DFT results

HSE06 run on monoclinic C₈H₅NiS₃Se₂ [P2₁] finished: calculated min. direct gap = 1.45 eV